Computed values

formula, symmetry, theory, Fröhlich coupling constant αh, electron Fröhlich coupling constant
Bi1 Er1 Se3, No. 11, r²SCAN, 1.7, 1.8
Al1 Na3 P2, No. 72, r²SCAN, 3.6, 1.7